Calculated properties

| Crystal | Space group | Theory | Result |
|---|---|---|---|
| BaRhSb | P213, no. 198 | r²SCAN | volume of the conventional unit cell (Z = 4) 350.2 Å³ |
| cobalt aluminide (CoAl) | R-3m, no. 166 | PET-OMat-S (machine-learned potential) | unit cell volume (hexagonal axes, Z = 3) 74.17 Å³ |
| As4Ga2SiZn | I-42m, no. 121 | HISS | volume of the conventional unit cell 349.8 Å³; number of atoms in the cell 16 |
| Co5Ni2In11 | C2 | r²SCAN | cell volume V (36 atoms) 652.7 Å³; volume per atom 18.13 Å³ |
| LuGa2Al2 | I4/mmm | revTPSS | unit cell volume (Z = 2) 171.7 Å³; volume per atom 17.17 Å³ |
| NiMnO2 | P3m1 | r²SCAN | volume of the conventional unit cell 42.92 Å³; number of atoms in the cell 4; volume per atom 10.73 Å³ |
| EuP2Ru2 | I4/mmm, no. 139 | r²SCAN | cell volume 174.3 Å³; number of formula units Z 2 |
| cadmium diphosphide (CdP2) | I4122, no. 98 | r²SCAN | unit cell volume 269.2 Å³; number of atoms in the cell 12 |